First-principles data

Crystal & Symmetry & Theory & Onset of strong absorption (10 per μm) [eV] & Reflectance at 589 nm [%] & Refractive index at 589 nm & Extinction coefficient at 589 nm & Refractive index at 193 nm & Extinction coefficient at 193 nm \\
\hline
Pb3GeS2Se2 & Cmmm & HSE06 & 1.625 & 49.44 & 5.327 & 1.453 & 0.784 & 1.733 \\